Calculated properties

orthorhombic Ga6InP7 (space group Imm2) | DFT (LDA) | cell volume 571.0 Å³ | number of formula units Z 2
orthorhombic AlIn4P4Sb (space group Imm2) | HSE03 | cell volume 526.4 Å³ | number of formula units Z 2 | volume per atom 26.32 Å³
monoclinic Ag2CuSn (space group P21/m) | PET-MAD-S 1.6 (machine-learned potential) | cell volume 138.5 Å³ | number of formula units Z 2
monoclinic GeS4Se4Sn2Ti (space group C2) | DFT-PBEsol | cell volume (24 atoms) 644.4 Å³